Simulation summary

formula	space group	case	functional	result
Tb2O(SeO3)2	P42/ncm	at 600 K	r2SCAN	κL 1.7 W/(m K); isotopically pure κph 1.7 W/(m K); lattice thermal conductivity at a grain size of 100 nm 1.5 W/(m K); thermal diffusivity of the lattice 0.59 mm²/s; CV 2.88 MJ/(m³ K); Cv-weighted anharmonic phonon linewidth as % of frequency 3.9
Cs₃BP₂	C2/c, No. 15	temp. 300 K	r2SCAN+rVV10	κL along a 0.60 W/(m K); phonon thermal conductivity along b 0.43 W/(m K); lattice thermal conductivity κl in the c direction 0.58 W/(m K)